| crystal | symmetry | theory | result |
|---|---|---|---|
| RbNaO | P4/nmm | WC | cell volume (Z = 2) 133.2 Å³ |
| InGaNAs | R3m | PBE | cell volume (hexagonal axes, 12 atoms) 200.8 Å³ |
| YPS | P4/nmm | HSE06 | cell volume 114.8 Å³; number of formula units Z 2 |
| CaZnRuSi2 | I-4m2 | r2SCAN | cell volume (10 atoms) 168.2 Å³; volume per atom 16.82 Å³ |